Calculated properties

According to r2SCAN meta-GGA, Nb2WSi3C6 (P3m1) has a cell volume (12 atoms) of 144.0 Å³ and a volume per atom of 12.00 Å³.